V7Ir [I4/mmm, tetragonal]
functional: r2SCAN meta-GGA
volume of the conventional unit cell: 211.0 Å³
number of atoms in the cell: 16

Pt2NiSb2 [Ibam, orthorhombic]
functional: DFT (PBE)
volume of the conventional unit cell: 363.0 Å³
number of atoms in the cell: 20